Calculated properties

DD-RSH-CAM predicts that a S antisite on the Zn site in ordered Cd₀.₇₅Zn₀.₂₅S [P-43m] has an E(-1/0) - E_VBM of 2.12 eV, an E_CBM - E(-1/0) of 0.81 eV, an E(-2/-1) - E_VBM of 2.60 eV and an E_CBM - E(-2/-1) of 0.33 eV.
HSE06 gives a Ga interstitial in chalcopyrite CuGaSe₂ [I-42d] an E(0/+1) - E_VBM of 1.41 eV and an E_CBM - E(0/+1) of 0.01 eV.
HSE06 gives Cl incorporated on the O sublattice in alphaII-VO(PO₄) (2c lattice site at (0.25, 0.25, 0.75) in reduced coordinates) an E(0/+1) - E_VBM of 1.03 eV, an E_CBM - E(0/+1) of 2.07 eV, an E(-1/0) - E_VBM of 1.99 eV and an E_CBM - E(-1/0) of 1.12 eV.
r2SCAN with HSE06 band edges gives Sm incorporated on the Ca sublattice in orthorhombic Ca₂Ge (4c lattice site at (0.15, 0.25, 0.58) in reduced coordinates) (remark: 4f levels left out) an E(0/+1) - E_VBM of 0.73 eV and an E_CBM - E(0/+1) of 0.01 eV.
HSE06 predicts that Cr incorporated on the Y sublattice in RbYO₂ [R-3m] has an E(-1/0) - E_VBM of 3.94 eV and an E_CBM - E(-1/0) of 1.22 eV.
r2SCAN+rVV10 with HSE06 band edges gives Li incorporated on the Sr sublattice in Sr₃AlSb₃ [Cmce] (Wyck. 8f, x/a = 0, y/b = 0.19, z/c = 0.15) an E(-1/0) - E_VBM of 0.03 eV and an E_CBM - E(-1/0) of 1.00 eV.
HSE06 gives a Sr antisite on the Y site in Sr₂YAg₅S₆ [C2/m] an E(-1/0) - E_VBM of 0.06 eV and an E_CBM - E(-1/0) of 2.23 eV.
HSE06 predicts that C on As's site in MgCdGe2As4 [I-4] has an E(-1/0) - E_VBM of 0.02 eV and an E_CBM - E(-1/0) of 1.09 eV.